Compound	Symmetry	Case	Theory	Remark	Result
GaMn$_2$	Pnma	-	DFT (r2SCAN)	-	number of 3d electrons per manganese atom in filled states 5.6; normalized first moment of the occupied Mn 3d projected density of states about E$_F$ -2.86 eV; number of 4s electrons per gallium atom in filled states 1.3; normalized first moment of the occupied Ga 4s projected density of states about E$_F$ -7.06 eV; number of 4p electrons per gallium atom in filled states 2.8; normalized first moment of the occupied Ga 4p projected density of states about E$_F$ -3.31 eV
YNpAs2	P4/mmm	-	DFT (r2SCAN)	-	average volume per atom 25.6 A^3/atom
Hf$_4$Sc$_3$	P6$_3$/m	-	DFT (r2SCAN)	-	D(E$_F$) 1.06 per eV per atom
Cs2IrF5	P4/mmm	-	DFT (r2SCAN)	doubtful	electron band mass 0.65 m₀
As$_3$Bi$_4$Te	Pm	-	r²SCAN+rVV10	-	nearest-neighbour bond length d(Bi–As) 2.80 Å; nearest-neighbour bond length d(Bi–Te) 3.06 Å
Hf$_4$S$_4$Se$_6$Zr	Cm	two-dimensional structure, 2 layers	HISS	-	theoretical energy band gap 1.72 eV
polonium tetrafluoride	I4$_1$/amd	-	DFT (r2SCAN)	-	ΔE$_{hull}$ 51 meV/atom; cohesive energy 3.43 eV/atom; crystal density 6.65 g/cm^3; SOC-corrected formation energy -2.122 eV/atom
TiIrCuIn	F-43m	-	DFT (r2SCAN)	-	average volume per atom 15.5 A^3/atom
kesterite Cu2ZnGeS4	I-4	Sb on Ge's site, in the growth that favours it most	r²SCAN with HSE06 band edges	-	defect formation energy E^f for a mid-gap Fermi level 1.28 eV
Cd4Se3S	P-43m	-	GW (G₀W₀@HSE06)	-	theoretical energy band gap 2.07 eV
Hf$_3$In$_3$IrPd	P-6	-2% biaxial strain in the (11-20) plane	DFT (PBEsol)	doubtful	strain-induced change in total energy 10.52 meV/atom
orthorhombic calcium zirconium oxide	-	Cl$_\text{O}$ center, site 4c at 0.46 0.25 0.61	r²SCAN with HSE06 band edges	further charges may be stable	unpaired electron count at charge +1 0.00; unpaired electron count at charge 0 1
As$_4$Ir$_3$PdSr$_2$	P-4m2	-	DFT (r2SCAN)	-	stiffness coefficient c$_{11}$ 192 GPa; stiffness coefficient c$_{12}$ 81.9 GPa; stiffness coefficient c$_{13}$ 101 GPa; stiffness coefficient c$_{33}$ 200 GPa; stiffness coefficient c$_{44}$ 48.9 GPa; stiffness coefficient c$_{66}$ 16.6 GPa
Ta6WFe5	Cmmm	-	DFT (r2SCAN)	-	ρ × λ (worst axis) 15.3 ×10⁻¹⁶ Ω m²; degree of transport spin polarisation 24 %
cesium sodium hexacyanocobaltate(III)	P2$_1$/c	(010) facet, N termination above N, C and C, from the bulk band edges	hybrid DFT (HSE06)	-	surface electron affinity χ 2.13 eV
beta-gallium(III) oxide	-	Zr$_\text{Ga}$-Ca$_\text{Ga}$ pair	hybrid DFT (HSE06)	-	magnetic moment (q = +1) 1 μ_B; magnetic moment (q = 0) 0 μ_B
Mg3NiPd2In3	P-62m	-	DFT (r2SCAN)	-	stiffness coefficient c$_{11}$ 140 GPa; stiffness coefficient c$_{12}$ 79.4 GPa; stiffness coefficient c$_{13}$ 69.7 GPa; stiffness coefficient c$_{33}$ 92.0 GPa; stiffness coefficient c$_{44}$ 46.0 GPa
InPt$_2$Sn	Pmmn	-	DFT (r2SCAN)	-	bare conduction-electron plasma energy E$_p$ 7.12 eV; lowest unscreened intraband plasma energy over electric-field directions 5.64 eV; energy of the lowest plasmon mode 13.16 eV; localised surface plasmon Q factor (−ε$_1$/ε$_2$) for 633 nm light 0.93; solar absorptance of an opaque sample 34 %
AuSnV$_6$	Pm-3	-	DFT (r2SCAN)	-	stiffness coefficient c$_{11}$ 257 GPa; stiffness coefficient c$_{12}$ 69.4 GPa; stiffness coefficient c$_{44}$ 60.4 GPa
S$_5$SrY$_4$	C2/m	-	DFT (r2SCAN)	-	average QTAIM atomic volume of Sr 17.4 Å3; average QTAIM atomic volume of Y 15.6 Å3; average QTAIM atomic volume of S 28.3 Å3
GeRbScTe$_3$	P2$_1$/m	-	r²SCAN+rVV10	-	E$_f$ -1.01 eV/atom
B$_2$Fe$_2$Lu	I4/mmm	-	DFT (r2SCAN)	-	local magnetic moment on Lu -0.06 μ_B; local magnetic moment on Fe 1.88 μ_B; local magnetic moment on B -0.12 μ_B
V4Cr2Mn3	P-3m1	(0001) surface, 14.9 Å film	WC	doubtful: it includes the strain energy of another functional's geometry	γ$_{surf}$ 4.02 J m-2
cesium nitrite	Imm2	-	MACE-MPA-0 (machine-learned potential)	doubtful: it relaxed to a cell whose proportions differ from the given one's by over 8%	lowest zone-centre optic mode frequency (negative when imaginary) 80.17 cm⁻¹
Ga$_5$RhSc$_3$	Amm2	-	DFT (r2SCAN)	-	σ$_{abs}$/V for a small spherical nanoparticle in water at λ = 400–700 nm 13 μm²/μm³; σ$_{abs}$/V for a small spherical nanoparticle in water at λ = 700–1350 nm 4.3 μm²/μm³
Ba5IrAu2	C2/c	-	DFT (r2SCAN)	-	average volume per atom 39.5 A^3/atom
CoO$_6$PtSr$_2$	P-1	-	hybrid DFT (HSE06)	-	theoretical energy band gap 0.40 eV
GaNaO$_6$Se$_2$	Pnma	-	DFT (r2SCAN)	-	E$_f$ -1.37 eV/atom
AgSe$_4$Sn$_2$Y	P2/m	(001) facet, a half-occupied layer of Sn termination above 2 Se, from the bulk band edges	hybrid DFT (HSE06)	-	surface electron affinity χ 3.06 eV
Al(OH)$_2$Br·2H$_2$O	C2/c	conduction-band electrons	r²SCAN + SOC	-	peak thermoelectric power factor per relaxation time at 300 K 2.8 ×10¹⁰ W/(m K² s); peak thermoelectric power factor per relaxation time at 600 K 7.6 ×10¹⁰ W/(m K² s); peak thermoelectric power factor per relaxation time at 900 K 14 ×10¹⁰ W/(m K² s)
MoO$_6$PoZn	P2$_1$2$_1$2	-	r²SCAN+rVV10	-	ΔE$_{hull}$ 32 meV/atom; cohesive energy 4.73 eV/atom; crystal density 6.62 g/cm^3; SOC-corrected formation energy -1.641 eV/atom
tetragonal Ga$_2$AsP(112) [zincblende (110)] covered by rhombohedral BiAlO$_3$(11-20)	-	-	r²SCAN+rVV10 with HSE06 band edges	-	hole barrier from BiAlO$_3$ into Ga$_2$AsP -2.36 eV